DFT results

1. TaLaMg$_2$O$_6$ (space group R$\bar{3}$): PBEsol volume of the conventional unit cell (hexagonal axes, Z = 3) 383.1 Å³
2. SnPdTi$_6$ (space group Pm$\bar{3}$): r2SCAN+SOC volume of the conventional unit cell 135.0 Å³, number of atoms in the cell 8, volume per atom 16.88 Å³